DFT results

tetragonal Ba2Nb5O9 (001) on a cubic indium arsenide (110) substrate / r2SCAN+rVV10 / shortest nearest-neighbor distance across the interface 3.24 Å / interface dipole -2.52 eV
tetragonal zirconium silicon sulfide (001) on a tetragonal InGaP2 (001) [zincblende (100)] substrate / r2SCAN+rVV10 / shortest nearest-neighbor distance across the interface 2.67 Å / interface dipole -0.36 eV
C15 YRh2 (110) on a γ-Sr2GeSe4 (100) substrate / r2SCAN+rVV10 / shortest nearest-neighbor distance across the interface 2.37 Å / interface dipole -0.0504 eV
rhombohedral nickel subsulfide (10-11) on a perovskite potassium magnesium hydride (100) substrate / r2SCAN+rVV10 / shortest nearest-neighbor distance across the interface 1.56 Å
cubic Ba3SnO (100) on an orthorhombic V2MoO8 (010) substrate / r2SCAN+rVV10 / shortest nearest-neighbor distance across the interface 2.57 Å / interface dipole -4.44 eV
orthorhombic barium titanate (100) on a defect chalcopyrite zinc aluminum selenide (100) substrate / r2SCAN+rVV10 / shortest nearest-neighbor distance across the interface 3.42 Å
hexagonal Ru2B3 (10-12) on a hexagonal cadmium sulfide (10-10) substrate / r2SCAN+rVV10 / shortest nearest-neighbor distance across the interface 1.91 Å / interface dipole 0.00897 eV
pyrite-type palladium diantimonide (111) on a fcc copper (111) substrate, coincidence cell 3 / r2SCAN+rVV10 / shortest nearest-neighbor distance across the interface 2.38 Å / Φ(PdSb2) − Φ(Cu) -0.399 eV
hexagonal rhenium (0001) on an ε-ZnO2H2 (010) substrate / r2SCAN+rVV10 / shortest nearest-neighbor distance across the interface 2.17 Å / interface dipole 0.318 eV
P-4m2 AlInAs2(001) [zincblende (100)] on F-43m CuBr(100), fit 2 / r2SCAN+rVV10 / distance between the closest film and substrate atoms 2.28 Å
tetragonal Zr3Ge (100) on a hexagonal copper aluminum oxide (10-10) substrate / r2SCAN+rVV10 / shortest nearest-neighbor distance across the interface 2.12 Å / interface dipole -0.306 eV
tetragonal Bi2OS2 (001) on a cubic cobalt aluminate (100) substrate / r2SCAN+rVV10 / shortest nearest-neighbor distance across the interface 2.31 Å / interface dipole -1.60 eV
indium monoselenide (0001) (P-6m2) on a cubic silicon (111) substrate / r2SCAN+rVV10 / shortest nearest-neighbor distance across the interface 2.31 Å
marcasite-type nickel diantimonide (010) on a kesterite CZTS (001) substrate / r2SCAN+rVV10 / shortest nearest-neighbor distance across the interface 2.45 Å / interface dipole -0.31 eV
tetragonal dimolybdenum boride (101) on a cubic magnesium selenide (100) substrate, coincidence cell 2 / r2SCAN+rVV10 / shortest nearest-neighbor distance across the interface 2.43 Å / interface dipole 0.937 eV
orthorhombic cobalt digermanide (110) on a tetragonal cadmium germanium arsenide (100) substrate / r2SCAN+rVV10 / shortest nearest-neighbor distance across the interface 2.24 Å